DFT results

orthorhombic Cu4AgPt3 (space group Pmm2, orthorhombic) | SevenNet-l3i5 (machine-learned potential) | cell volume 112.7 Å³ | number of formula units Z 1
Tl3Ga3SeS2Te3 (space group P1) | r²SCAN+D3(BJ) | cell volume (12 atoms) 354.0 Å³ | volume per atom 29.50 Å³